GaRuSc [Imma] was studied in r²SCAN, where its net moment per formula unit equals 0.00 μB.
Within r²SCAN, Cu₂MgS₄Sn [I4̄] is found to have a total spin moment per formula unit of 0.00 μB.
As₂Fe₄Y [P4₂/mnm] was studied in GGA-PBEsol, where its magnetic moment equals 2.42 μB/formula unit.
Ge₅SnTe₃ [P3m1] was studied in r2SCAN+rVV10, where its total magnetic moment equals 0.00 μB/formula unit.
BeMgTe₄Zn₂ [I4̄] was studied in r²SCAN, where its total magnetic moment equals 0.00 μB/formula unit.
CGdRh₄ [P6/mmm] was studied in PBE+U (remark: another spin order may be lower), where its net magnetic moment equals 7.1 μB/formula unit.
AsSi₃ [P3̄m1] was studied in r2SCAN+rVV10, where its magnetic moment equals 0.00 μB/formula unit.
Fe₂MnNi₃ [P2/m] was studied in DFT-LDA (remark: another spin order may be lower), where its magnetic moment equals 8.20 μB per formula unit.